DFT results

At the PET-OMat-S (machine-learned potential) level, IrCo₇ intermetallic (#187) shows a conventional cell volume of 92.08 Å³, a number of formula units Z of 1 and a volume per atom of 11.51 Å³.